Calculated properties

Q: What does PET-OMat-S (machine-learned potential) give for PtAuIn2 (P-3m1)?
A: The cell volume (Z = 1) is 89.39 Å³.

Q: What does LAK give for dodecacalcium hepta-aluminate (Ca$_{12}$Al$_{14}$O$_{33}$) (I-4, #82)?
A: The volume of the conventional unit cell (118 atoms) is 1729 Å³ and the volume per atom is 14.65 Å³.

Task: estimate the MACE-MPA-0+D3(BJ) (machine-learned potential) result for lanthanum orthotantalate (LaTaO$_4$) (C2/m, #12).
Answer: unit cell volume 401.2 Å³ and number of formula units Z 4

Q: What does r2SCAN+rVV10 give for copper monoiodide (CuI) (P3m1, #156)?
A: The unit-cell volume is 159.3 Å³, the number of formula units Z is 3 and the volume per atom is 26.55 Å³.

Task: estimate the r2SCAN+rVV10 result for LaPtAs (lanthanum platinum arsenide) (I4$_1$md, #109).
Answer: volume of the unit cell (Z = 4) 269.6 Å³

Task: estimate the r2SCAN+rVV10 result for LaSeBr (Pbca, #61).
Answer: unit-cell volume 754.3 Å³ and number of formula units Z 8

Q: What does PBEsol give for Pd$_3$C (palladium carbide) (P6$_3$22, #182)?
A: The volume of the conventional unit cell is 102.1 Å³, the number of atoms in the cell is 8 and the volume per atom is 12.76 Å³.

Q: What does MACE-MPA-0 (machine-learned potential) give for lead metatantalate (PbTa$_2$O$_6$) (Pmma, #51)?
A: The unit cell volume is 261.3 Å³ and the number of formula units Z is 2.

Q: What does PBEsol give for intermetallic W$_2$Mo$_3$Ni (Cm, #8)?
A: The unit-cell volume (Z = 2) is 178.4 Å³.

Q: What does vdW-DF-C09 give for TaVC (tantalum vanadium carbide) (P3m1, #156)?
A: The unit cell volume (3 atoms) is 36.74 Å³.

Task: estimate the r²SCAN result for cadmium silicon diphosphide chalcopyrite.
Answer: conventional cell volume (Z = 4) 339.8 Å³

Q: What does PBEsol give for Ta$_2$V$_2$CN$_3$ (P3m1, #156)?
A: The unit cell volume is 77.74 Å³, the number of atoms in the cell is 8 and the volume per atom is 9.718 Å³.

Task: estimate the r²SCAN result for Ca3ZnO4 (Amm2).
Answer: conventional cell volume 267.3 Å³ and number of atoms in the cell 16

Task: estimate the r²SCAN result for Ir$_8$ZnGa$_5$As (iridium zinc gallium arsenide) (P4mm, #99).
Answer: unit cell volume 213.2 Å³, number of atoms in the cell 15 and volume per atom 14.21 Å³

Task: estimate the MACE-MPA-0 (machine-learned potential) result for ZrNbF$_6$ (zirconium niobium fluoride) (I4/mmm, #139).
Answer: cell volume V 307.1 Å³, number of atoms in the cell 16 and volume per atom 19.20 Å³

Q: What does MS2 give for zirconium chloride (ZrCl$_4$) (P2/c, #13)?
A: The conventional cell volume (Z = 2) is 309.9 Å³ and the volume per atom is 30.99 Å³.

Task: estimate the PET-OMat-S (machine-learned potential) result for Au2Cu (P-3m1).
Answer: volume of the unit cell (Z = 1) 48.42 Å³

Q: What does r²SCAN give for intermetallic Ba$_5$PdCdPb (Fmmm, #69)?
A: The cell volume (Z = 8) is 2638 Å³.

Q: What does PBE0 give for zinc monoselenide (ZnSe)?
A: The volume of the unit cell (8 atoms) is 184.9 Å³ and the volume per atom is 23.11 Å³.

Q: What does HSE06 give for FrKI$_2$ (francium potassium iodide) (R-3m, #166)?
A: The volume of the conventional unit cell (hexagonal axes, Z = 3) is 645.2 Å³ and the volume per atom is 53.76 Å³.

Q: What does PET-OMAD-S+D3(BJ) (machine-learned potential) give for Sb$_2$SeTe$_2$ (R3m, #160)?
A: The unit cell volume (hexagonal axes) is 417.7 Å³ and the number of atoms in the cell is 15.

Q: What does PBEsol give for CsC$_2$N$_5$ (C2/c, #15)?
A: The unit cell volume (32 atoms) is 553.2 Å³.

Q: What does r²SCAN give for zinc metal (Zn) (P-3m1, #164)?
A: The unit cell volume (5 atoms) is 73.25 Å³.

Q: What does r2SCAN+U give for Cu$_3$TaNbO$_8$ (copper tantalum niobium oxide) (P1, #1)?
A: The unit cell volume (Z = 1) is 149.9 Å³ and the volume per atom is 11.53 Å³.

Task: estimate the LAK result for intermetallic InZrAg (P6$_3$/mmc, #194).
Answer: unit-cell volume (Z = 2) 131.3 Å³

Q: What does r²SCAN give for Ir$_2$VSi (iridium vanadium silicide) (P4/mmm, #123)?
A: The volume of the conventional unit cell is 53.88 Å³ and the number of formula units Z is 1.

Q: What does r²SCAN give for pyrochlore bismuth ruthenium oxide?
A: The cell volume V (88 atoms) is 1104 Å³.

Task: estimate the r²SCAN result for PbHg$_2$SeTe$_2$ (I4/mmm, #139).
Answer: unit cell volume 345.7 Å³ and number of atoms in the cell 12

Task: estimate the OFR2 result for Ba2TaO4 (I4/mmm).
Answer: unit cell volume (14 atoms) 220.3 Å³

Q: What does PBE+U give for EuPt2C (P6222)?
A: The cell volume is 205.7 Å³ and the number of atoms in the cell is 12.

Q: What does optB86b-vdW give for cotunnite-type tin dichloride (Pnma, #62)?
A: The cell volume is 310.4 Å³ and the number of atoms in the cell is 12.

Task: estimate the r2SCAN+U+rVV10 result for Ni16O15(OH)2 (P-3m1).
Answer: cell volume V (70 atoms) 617.4 Å³